With r2SCAN meta-GGA, we obtain for CeHf7O16 (P1) a Bader partial charge averaged over Ce sites of 2.41 e, a Bader partial charge averaged over Hf sites of 2.74 e and a Bader partial charge averaged over O sites of -1.35 e.

With r2SCAN+rVV10, we obtain for C20H20MnN2O8 (P-1) a Bader partial charge averaged over N sites of -1.35 e, a Bader partial charge averaged over H sites of 0.19 e, a Bader partial charge averaged over Mn sites of 1.57 e, a Bader partial charge averaged over C sites of 0.37 e and a Bader partial charge averaged over O sites of -1.25 e.

Calculations on V7W (R-3m) with r2SCAN meta-GGA yield a Bader partial charge averaged over V sites of 0.19 e and a Bader partial charge averaged over W sites of -1.30 e.

With r2SCAN meta-GGA, we obtain for CaMg4Pd2 (P4_2/mnm) a Bader partial charge averaged over Ca sites of 1.41 e, a Bader partial charge averaged over Mg sites of 1.33 e and a Bader partial charge averaged over Pd sites of -3.36 e.

Calculations on Zn12Bi (I4/mmm) with r2SCAN meta-GGA yield a Bader partial charge averaged over Zn sites of -0.02 e and a Bader partial charge averaged over Bi sites of 0.29 e.

With r2SCAN+rVV10, we obtain for ReTeSeCl4 (I-4) a Bader partial charge averaged over Re sites of 0.92 e, a Bader partial charge averaged over Te sites of 1.22 e, a Bader partial charge averaged over Se sites of -0.16 e and a Bader partial charge averaged over Cl sites of -0.49 e.

Calculations on FeRhIr6 (P4/mmm) with r2SCAN meta-GGA yield a Bader partial charge averaged over Fe sites of 0.90 e, a Bader partial charge averaged over Rh sites of 0.19 e and a Bader partial charge averaged over Ir sites of -0.18 e.

Calculations on FeCl3F4 (P-1) with r2SCAN+U+rVV10 yield a Bader partial charge averaged over Fe sites of 2.15 e, a Bader partial charge averaged over Cl sites of 0.22 e and a Bader partial charge averaged over F sites of -0.70 e.

Calculations on Ba3Rh4In2 (C2/m) with r2SCAN meta-GGA yield a Bader partial charge averaged over Ba sites of 1.15 e, a Bader partial charge averaged over Rh sites of -0.91 e and a Bader partial charge averaged over In sites of 0.09 e.

With r2SCAN meta-GGA, we obtain for Mg4Pt3Au (P4/mmm) a Bader partial charge averaged over Mg sites of 1.62 e, a Bader partial charge averaged over Pt sites of -1.70 e and a Bader partial charge averaged over Au sites of -1.38 e.

Calculations on PdAg2F (P-6m2) with r2SCAN meta-GGA yield a Bader partial charge averaged over Pd sites of -0.08 e, a Bader partial charge averaged over Ag sites of 0.40 e and a Bader partial charge averaged over F sites of -0.73 e.

Calculations on Ba3AgAu3 (Imm2) with r2SCAN meta-GGA yield a Bader partial charge averaged over Ba sites of 1.26 e, a Bader partial charge averaged over Ag sites of -0.53 e and a Bader partial charge averaged over Au sites of -1.08 e.